DFT results

| Compound | Symmetry | Method | Remark | Result |
|---|---|---|---|---|
| K2PdH6 | Fm-3m | DFT (r2SCAN) | - | total spin moment 0.00 μB per formula unit |
| Sr<sub>5</sub>Ga<sub>6</sub>O<sub>14</sub> | Cmc2<sub>1</sub> | DFT (r2SCAN) | - | magnetic moment 0.00 μB per formula unit |
| In<sub>9</sub>Sn<sub>7</sub>OTe<sub>15</sub> | R3m | r²SCAN+rVV10 | - | total magnetic moment per formula unit 0.00 μB |
| NaAgF<sub>2</sub> | Pmmn | DFT (r2SCAN) | - | net moment per formula unit 0.00 μB |
| V5Te4 | I4/m | DFT (r2SCAN) | doubtful; another spin order may be lower | magnetic moment 8.64 μB per formula unit |
| BiMo<sub>6</sub>Te<sub>6</sub>I | R-3 | rev-vdW-DF2 | - | magnetic moment 0.00 μB per formula unit |
| Cu<sub>2</sub>Fe<sub>2</sub>Ge<sub>4</sub>O<sub>13</sub> | P2<sub>1</sub>/m | r²SCAN+U | - | total magnetic moment 0.00 μB per formula unit |
| SrRuAlO<sub>6</sub> | P312 | HSEsol | other calculations of this phase find no net moment | total spin moment 1.00 μB/formula unit |
| Ru<sub>2</sub>Co<sub>3</sub>Ni<sub>2</sub> | Cm | DFT (r2SCAN) | another spin order may be lower | total magnetic moment 9.88 μB/formula unit |
| K<sub>2</sub>CuIO<sub>6</sub> | Fm-3m | r²SCAN+rVV10 | - | net moment per formula unit 2.0 μB |
| NiRh3 | Pm-3m | DFT (r2SCAN) | - | net magnetic moment 2.66 μB/formula unit |
| HgTaO<sub>3</sub> | I4<sub>1</sub>22 | DFT (r2SCAN) | - | total magnetic moment per formula unit 0.00 μB |
| Ti<sub>2</sub>AgC | Cmcm | DFT (r2SCAN) | - | magnetic moment 0.00 μB/formula unit |
| ThTc<sub>3</sub>B<sub>2</sub> | P6/mmm | DFT (r2SCAN) | the magnetic order is undecided | total magnetic moment 0.00 μB per formula unit |
| Sr<sub>3</sub>Ga<sub>2</sub>Al<sub>4</sub> | P-6m2 | DFT (r2SCAN) | - | magnetic moment per formula unit 0.08 μB |
| Fe<sub>7</sub>Al<sub>2</sub> | P-3m1 | r²SCAN+SOC | - | total magnetic moment per formula unit 17.23 μB |
| Cs2Ni3Sn5Bi2 | P6/mmm | DFT (r2SCAN) | - | total magnetic moment 0.00 μB/formula unit |
| BaAg<sub>2</sub>Bi<sub>2</sub> | P4/nmm | DFT (r2SCAN) | - | total magnetic moment 0.00 μB/formula unit |
| CoNiSi4 | P4/mmm | DFT (r2SCAN) | - | magnetic moment 0.00 μB/formula unit |
| tricalcium orthophosphate (Ca<sub>3</sub>(PO<sub>4</sub>)<sub>2</sub>) | R-3 | DFT (r2SCAN) | - | total spin moment 0.00 μB per formula unit |
| Co6PtPd | Fm-3m | DFT-PBEsol | - | magnetic moment 11.11 μB per formula unit |
| Heusler MnNi2Sb | Fm-3m | DFT-PBE | - | total magnetic moment per formula unit 3.96 μB |
| MnAlO<sub>3</sub> | Pna2<sub>1</sub> | DFT (r2SCAN) | the magnetic order is undecided | magnetic moment 4.0 μB per formula unit |
| ScMgNi<sub>5</sub> | R-3m | DFT (r2SCAN) | the magnetic order is undecided | total magnetic moment 1.21 μB per formula unit |
| rhombohedral Ni2SnRuO6 | R3 | r²SCAN+U+rVV10 | the magnetic order is undecided | net moment per formula unit 0.5 μB |
| SrBiCoSbO6 | Pbca | r²SCAN+U | - | total magnetic moment 0.00 μB/formula unit |
| orthorhombic La-4310 | Cmce | RPBE | in its own antiferromagnetic order | magnetic moment 0.00 μB per formula unit |
| Mg<sub>2</sub>Al<sub>2</sub>Ge<sub>2</sub>O<sub>9</sub> | P-3c1 | DFT (r2SCAN) | - | magnetic moment per formula unit 0.00 μB |
| UNpBr6 | C2/m | r²SCAN+rVV10 | - | magnetic moment 0.00 μB/formula unit |
| Mg<sub>3</sub>HfTiMnN<sub>6</sub> | C2 | LAK | another spin order may be lower | magnetic moment per formula unit 3.0 μB |
| antiperovskite Cr<sub>3</sub>AsN | - | DFT (r2SCAN) | the magnetic order is undecided | magnetic moment 1.07 μB per formula unit |
| LaMnFeGe<sub>2</sub> | I-4m2 | DFT-PBE | other calculations of this phase find no net moment | magnetic moment 2.65 μB per formula unit |